Computed values

At the r2SCAN+U level, barium zinc vanadium oxide (Ba$_{2}$ZnV$_{2}$O$_{8}$) in P2$_{1}$/c, monoclinic shows a unit cell volume (Z = 4) of 791.4 Å³ and a volume per atom of 15.22 Å³.